Simulation summary

- CuIn [#12]: r²SCAN spectral width of the hyperbolic regime 0.00 eV, absorptive part ε$_{2}$ of the interband dielectric function averaged from 800 to 2500 nm 44
- In$_{15}$Mg$_{4}$Sn [#123]: r²SCAN spectral width of the hyperbolic regime 0.00 eV, absorptive part ε$_{2}$ of the interband dielectric function averaged from 800 to 2500 nm 101
- NbS$_{2}$ [#166]: r2SCAN+rVV10 spectral width of the hyperbolic regime 0.38 eV, absorptive part ε$_{2}$ of the interband dielectric function averaged from 800 to 2500 nm 7.9
- Ga$_{3}$NiSc$_{3}$ [#12]: r²SCAN spectral width of the hyperbolic regime 0.00 eV, absorptive part ε$_{2}$ of the interband dielectric function averaged from 800 to 2500 nm 37
- AlNiY [#62]: r²SCAN spectral width of the hyperbolic regime 0.00 eV, absorptive part ε$_{2}$ of the interband dielectric function averaged from 800 to 2500 nm 40
- Au$_{4}$BaLa [#119]: r²SCAN spectral width of the hyperbolic regime 0.00 eV, absorptive part ε$_{2}$ of the interband dielectric function averaged from 800 to 2500 nm 29
- Sr6RhPd [C2/m]: r2SCAN+rVV10 spectral width of the hyperbolic regime 0.00 eV, absorptive part ε$_{2}$ of the interband dielectric function averaged from 800 to 2500 nm 30
- La4YGa5 [P4/mmm]: r²SCAN spectral width of the hyperbolic regime 0.00 eV, absorptive part ε$_{2}$ of the interband dielectric function averaged from 800 to 2500 nm 38
- La$_{4}$Mg$_{2}$Y [#166]: r²SCAN spectral width of the hyperbolic regime 0.00 eV, absorptive part ε$_{2}$ of the interband dielectric function averaged from 800 to 2500 nm 46
- GaNi$_{6}$Zn [#123]: r²SCAN spectral width of the hyperbolic regime 0.00 eV, absorptive part ε$_{2}$ of the interband dielectric function averaged from 800 to 2500 nm 52
- Fe$_{2}$GePt [#123]: r²SCAN spectral width of the hyperbolic regime 0.00 eV, absorptive part ε$_{2}$ of the interband dielectric function averaged from 800 to 2500 nm 27
- Mg$_{9}$Pd$_{2}$Sr [#141]: r²SCAN spectral width of the hyperbolic regime 0.00 eV, absorptive part ε$_{2}$ of the interband dielectric function averaged from 800 to 2500 nm 46
- NiZn$_{3}$Zr$_{2}$ [#194]: r²SCAN spectral width of the hyperbolic regime 0.00 eV, absorptive part ε$_{2}$ of the interband dielectric function averaged from 800 to 2500 nm 45
- OPdSc$_{2}$ [#12]: r²SCAN spectral width of the hyperbolic regime 0.00 eV, absorptive part ε$_{2}$ of the interband dielectric function averaged from 800 to 2500 nm 24
- Cu$_{4}$Ga$_{2}$La$_{3}$ [#12]: r²SCAN spectral width of the hyperbolic regime 0.00 eV, absorptive part ε$_{2}$ of the interband dielectric function averaged from 800 to 2500 nm 48
- GeLi$_{2}$Zn [#194]: r²SCAN spectral width of the hyperbolic regime 0.19 eV, absorptive part ε$_{2}$ of the interband dielectric function averaged from 800 to 2500 nm 1.5
- MgGa6Al5 [C2/m]: r²SCAN spectral width of the hyperbolic regime 0.00 eV, absorptive part ε$_{2}$ of the interband dielectric function averaged from 800 to 2500 nm 90
- Al$_{4}$Ir$_{2}$LaRu [#166]: r²SCAN spectral width of the hyperbolic regime 0.00 eV, absorptive part ε$_{2}$ of the interband dielectric function averaged from 800 to 2500 nm 29
- CaPd3Bi [Imma]: r²SCAN spectral width of the hyperbolic regime 0.00 eV, absorptive part ε$_{2}$ of the interband dielectric function averaged from 800 to 2500 nm 32
- Ni$_{7}$Sb$_{2}$Sn [#139]: r²SCAN spectral width of the hyperbolic regime 0.00 eV, absorptive part ε$_{2}$ of the interband dielectric function averaged from 800 to 2500 nm 58
- Cu$_{2}$Sc$_{5}$ [#15]: r²SCAN spectral width of the hyperbolic regime 0.00 eV, absorptive part ε$_{2}$ of the interband dielectric function averaged from 800 to 2500 nm 33
- AgY$_{3}$ [#123]: r²SCAN spectral width of the hyperbolic regime 0.00 eV, absorptive part ε$_{2}$ of the interband dielectric function averaged from 800 to 2500 nm 26
- Fr$_{4}$O$_{10}$Pa$_{3}$ [#139]: r²SCAN spectral width of the hyperbolic regime 0.00 eV, absorptive part ε$_{2}$ of the interband dielectric function averaged from 800 to 2500 nm 0.98
- Ag$_{2}$LaZn$_{5}$ [#71]: r²SCAN spectral width of the hyperbolic regime 0.00 eV, absorptive part ε$_{2}$ of the interband dielectric function averaged from 800 to 2500 nm 44
- InMg$_{3}$Rh$_{3}$ [#166]: r²SCAN spectral width of the hyperbolic regime 0.00 eV, absorptive part ε$_{2}$ of the interband dielectric function averaged from 800 to 2500 nm 22
- CuHf$_{2}$Ti [#123]: r²SCAN spectral width of the hyperbolic regime 0.00 eV, absorptive part ε$_{2}$ of the interband dielectric function averaged from 800 to 2500 nm 44
- Al$_{3}$CuGa$_{4}$La$_{2}$ [#115]: r²SCAN spectral width of the hyperbolic regime 0.00 eV, absorptive part ε$_{2}$ of the interband dielectric function averaged from 800 to 2500 nm 44
- CaIn [#65]: r²SCAN spectral width of the hyperbolic regime 0.11 eV, absorptive part ε$_{2}$ of the interband dielectric function averaged from 800 to 2500 nm 26
- Cu$_{2}$In$_{7}$La$_{3}$ [#166]: r²SCAN spectral width of the hyperbolic regime 0.00 eV, absorptive part ε$_{2}$ of the interband dielectric function averaged from 800 to 2500 nm 39
- Au$_{3}$Cu$_{2}$In$_{3}$Pd [#189]: r²SCAN spectral width of the hyperbolic regime 0.00 eV, absorptive part ε$_{2}$ of the interband dielectric function averaged from 800 to 2500 nm 47
- BiInMg$_{6}$ [#123]: r²SCAN spectral width of the hyperbolic regime 0.00 eV, absorptive part ε$_{2}$ of the interband dielectric function averaged from 800 to 2500 nm 35
- NiPtZr$_{4}$ [#97]: r²SCAN spectral width of the hyperbolic regime 0.00 eV, absorptive part ε$_{2}$ of the interband dielectric function averaged from 800 to 2500 nm 61